Simulation summary

- monoclinic Ga2O3, C_{O}–Ti_{Ga}: DFT-HSE06 (remark: shallow levels aren't counted) most negative thermodynamically stable charge state -1 e